{"compound": "Ti3Pd4Al2", "space_group": "C2/m", "method": "r²SCAN", "energy above the ground-state hull [meV per atom]": 10, "atomisation energy per atom [eV per atom]": 4.88, "DOS at the Fermi level [per eV per atom]": 0.54, "unrenormalized Sommerfeld coefficient γ_0 [mJ/(mol K²)]": 11.34, "D_calc [g/cc]": 7.58}